formula & space group & method & Sc 3d contribution to N(E_F) in states per eV per Sc atom & Zn 3d contribution to N(E_F) in states per eV per Zn atom & Sn 5s contribution to N(E_F) in states per eV per Sn atom & Sn 5p contribution to N(E_F) in states per eV per Sn atom \\
\hline
Sc5Zn2Sn & I4/mcm & r2SCAN & 0.58 & 0.009 & 0.002 & 0.12 \\